Computed values

ReCl6 (space group R-3)
functional: DFT-HSE06
sizes of the largest moments within atomic spheres (Re): 0.62 μB

cubic YCe3S4 (space group Pm-3m)
functional: DFT-r2SCAN
net moment: 0.00 μB per atom

wurtzite BP, H in an interstitial position (H_i), at the chemical potential limit most favorable to the defect
functional: r2SCAN with HSE06 band edges
remark: further charges may be stable
formation energy with Fermi level at valence band top (charge +1): 2.71 eV
formation energy with Fermi level at valence band top (charge 0): 3.47 eV
formation energy with Fermi level at valence band top (charge -1): 4.21 eV

amorphous (SiO2)0.614(CaO)0.169(TiO2)0.159(Al2O3)0.058
functional: r2SCAN+rVV10
remark: a learned potential made the glass
density: 2.72 g/cm³

orthorhombic Ga4PdBa (space group Pmma)
functional: DFT-r2SCAN
mean Bader basin volume (Ba): 27.9 Å³
mean Bader basin volume (Pd): 20.6 Å³
mean Bader basin volume (Ga): 20.4 Å³

tetragonal ordered Ta0.5Nb0.5Pt4 (space group P4/m)
functional: DFT-HSE06
bulk modulus: 275 GPa

monoclinic NaHO
functional: DFT-PBEsol
density: 2.127 g/cm³
mean distance to the nearest neighbour: 1.417 Å
lattice constant a: 3.405 Å
lattice constant b: 3.371 Å
lattice constant c: 5.696 Å
β of the conventional cell: 107.1 °
measured: NaHO (Cmcm): density = 2.03 g/cm³

tetragonal Cu3Sr2O4Br2 (space group I4/mmm)
functional: r2SCAN+U
other spins edge below the valence band top: 0.61 eV
other spins edge above the conduction band bottom: 0.03 eV